DFT results

Crystal; Space group; Theory; Formation energy [eV/atom]
Ba8Ag2Ga; Cm, #8; r²SCAN; -0.12